monoclinic PtPdNi$_2$Si$_2$Ge$_2$ [#6] by MACE-MPA-0 (machine-learned potential) -> unit cell volume 114.8 Å³, number of atoms in the cell 8
monoclinic (HNO$_3$)$_2$(Cl$_2$) [#14] by r²SCAN+D4 -> unit cell volume (24 atoms) 339.4 Å³
AuZn2Ga [R3m] by PET-OMAD-S (machine-learned potential) -> unit cell volume (hexagonal axes, Z = 3) 204.8 Å³, volume per atom 17.07 Å³
NbNBr [Pmmn] by r2SCAN meta-GGA -> unit cell volume 122.0 Å³, number of formula units Z 2
monoclinic Hf$_4$Zr$_2$CS$_5$ [#8] by r2SCAN meta-GGA -> unit cell volume 404.1 Å³, number of atoms in the cell 24
rhombohedral Ba$_2$N [#166] by revPBE -> unit cell volume (hexagonal axes) 314.2 Å³, number of atoms in the cell 9
monoclinic CoPd$_3$Ge$_2$Si$_2$ [#6] by SevenNet-0 (machine-learned potential) -> unit cell volume 120.1 Å³, number of atoms in the cell 8
monoclinic Li$_4$CaBi$_2$ [#12] by DFT (PBEsol) -> unit cell volume (14 atoms) 317.6 Å³, volume per atom 22.68 Å³
monoclinic Pd$_5$PtAg$_2$ [#10] by DFT-LDA -> unit cell volume 116.8 Å³, number of formula units Z 1
orthorhombic Li$_2$BeGe [#44] by OFR2 -> unit cell volume (8 atoms) 97.20 Å³
tetragonal AlB$_2$P$_2$As [#119] by r²SCAN-L -> unit cell volume 181.2 Å³, number of formula units Z 2, volume per atom 15.10 Å³
α-KHF$_2$ [#140] by r²SCAN+rVV10 -> unit cell volume 206.2 Å³, number of formula units Z 4